Calculated properties

| formula | space group | case | experiment | functional | remark | net spin moment [μB/atom] |
|---|---|---|---|---|---|---|
| alpha-MnMoO4 | - | - | - | r2SCAN+U+rVV10 | - | 0.00 |
| RbSrBO3 | P63/mmc | - | - | DFT-r2SCAN | - | 0.00 |
| ordered In0.25Ga0.5Al0.25Sb | P-42m | - | - | r2SCAN+rVV10 | - | 0.00 |
| Sc2Mg | I4/mmm | - | - | DFT-r2SCAN | - | 0.38 |
| SrNi2Ge | P63/mmc | - | - | DFT-r2SCAN | - | 0.00 |
| Ag2SnTeS2 | Imm2 | - | - | r2SCAN+rVV10 | - | 0.00 |
| Co2Pt2Ni3 | C2/m | +2.4% uniaxial strain along [010] | - | DFT-PBEsol | - | 0.90 |
| Co3TeO8 | R-3m | - | - | r2SCAN+U+rVV10 | - | 0.08 |
| MnAuGa | P-6m2 | - | - | DFT-r2SCAN | - | 0.00 |
| Ce2ZrS5 | Pnma | - | - | DFT-r2SCAN | - | 0.25 |
| ordered RbVBr1.5Cl1.5 | Pm | - | - | DFT-r2SCAN | not the ground state; doubtful: two programs disagree under PBEsol | 0.60 |
| CoNi3Ir2 | Fddd | - | - | DFT-r2SCAN | - | 0.88 |
| TiNb3Mn8 | Cm | - | - | DFT-r2SCAN | - | 0.42 |
| Nb8GaC4 | C2/m | - | - | DFT-r2SCAN | - | 0.00 |
| Ti4MnPd | P4/mmm | - | - | DFT-r2SCAN | - | 0.00 |
| Fe5Co6Al | - | (001) surface slab, about 12 Å thick ({110} on the underlying cubic axes), with Ir for the outermost Co | - | DFT-r2SCAN | - | 1.86 |
| Co2Pd6Cu | P-6m2 | - | - | DFT-r2SCAN | - | 0.00 |
| LaMn2GeSi | I4mm | - | - | AM05 | - | 0.70 |
| TlNpBr6 | C2/m | - | - | r2SCAN+rVV10 | - | 0.00 |
| Li4Mn3V(PO4)4 | Pm | - | - | r2SCAN+U | - | 0.07 |
| CoTi3Sn2(PO4)6 | P1 | - | - | r2SCAN+U | - | 0.08 |
| Bi2Ni6O9 | P-3 | - | - | r2SCAN+U | - | 0.00 |
| LuCu3O3 | Im-3 | - | - | r2SCANh | - | 0.00 |
| Ti2Cu3Al | Cmmm | (010) surface, 6.3 Å film | - | TASK | - | 0.39 |
| CrCoIr2 | Cmcm | - | - | DFT-r2SCAN | - | 0.09 |
| TiV2W2 | P21/m | - | - | DFT-r2SCAN | - | 0.00 |
| Co4Ti3Fe | Im-3m | - | - | optB88-vdW | - | 0.66 |
| ordered W0.25Mo0.75Se2 | P-6m2 | - | - | HSE06+D3 | - | 0.00 |
| Cs2Zr7CCl18 | R-3 | - | - | r2SCAN+rVV10 | - | 0.00 |
| SrRuO3 | I4/mcm | -1% biaxial strain in the (110) plane | unstrained SrRuO3 (GdFeO3-type orthorhombic perovskite, Pnma): saturation moment per atom = 0.32 μB (approximate) | DFT (LDA) | - | 0.25 |
| Co3S8 | R-3 | - | - | DFT-r2SCAN | - | 0.09 |